Calculated properties

With CCSD(T) embedded in RPA+, we obtain for Hᵢ diffusion in zinc-blende ZnS (singly positive) (remark: this method missed its lab check) a migration energy E_m for 3D transport of 0.68 eV.

With r²SCAN, we obtain for Brᵢ diffusion in corundum Al₂O₃ (singly negative) a migration barrier for 3D percolation of 1.61 eV.

Calculations on Liᵢ diffusion in zinc-blende GaSb (singly positive) with r²SCAN yield a migration barrier for 3D percolation of 0.40 eV.

With r²SCAN, we obtain for Gaᵢ diffusion in zircon-type ZrSiO₄ (singly positive) a migration barrier along [0 0 1] of 0.13 eV and an upper bound on the 3D migration barrier of 2.00 eV.

With r2SCAN on a learned potential's paths, we obtain for Ca migration by the vacancy mechanism in CaV2O6 (C2/m) (charge: 2, path: the easiest) an activation barrier for hopping of 1.13 eV.

With HSE06, we obtain for Oᵢ diffusion in zinc-blende CdTe (doubly negative) (remark: The lowest form's or the saddle's largest moves, in the smaller cell and then in HSE06, add up to over 0.8 Å, so HSE06's value is less sure) a migration barrier for 3D percolation of 1.57 eV.

Calculations on O migration by the vacancy mechanism in ZrO2 (P42/nmc) (charge: -2, path: the easiest) with r2SCAN on a learned potential's paths yield an activation barrier for hopping of 0.39 eV.

With r²SCAN, we obtain for Heᵢ diffusion in bixbyite In₂O₃ (net charge 0) a migration barrier for 3D percolation of 0.96 eV.

With RPA+ on HSE06's orbitals, we obtain for vacancy-assisted diffusion of substitutional Hf on Ga sites in β-Ga₂O₃ (doubly negative) (remark: r2SCAN's barrier changed by -0.35 eV from the smaller supercell to the larger, so it may not be converged in the cell's size; r2SCAN's value in the smaller cell, where this and the later corrections are taken, differs from the larger cell's by 0.35 eV; this method missed its lab check) a migration barrier along [0 1 0] of 2.56 eV.

Calculations on Agᵢ diffusion in face-centered cubic Ag (path: the easiest) with r2SCAN on a learned potential's paths yield an activation barrier for hopping of 0.03 eV.

With RPA+ on r2SCAN's orbitals, we obtain for Coᵢ diffusion in bulk 2H-WS₂ (singly positive, unpaired electrons: 2) (remark: this method missed its lab check) a barrier height for (0 0 1) in-plane migration of 0.49 eV.

With CCSD(T) embedded in RPA+, we obtain for Al migration by the vacancy mechanism in Y2O3 (bixbyite, on Y's site, paired with a vacancy of Y, charge -3) (remark: this method missed its lab check) a migration energy E_m for 3D transport of 2.28 eV.